Simulation summary

Pb2ZrSnO6 (I4mm, #107) was studied in DFT (r2SCAN), where its cell volume (Z = 2) equals 282.8 Å³.

AsO2 (C2/c, #15) was studied in r2SCAN+rVV10, where its unit cell volume equals 247.4 Å³ and its number of formula units Z equals 8.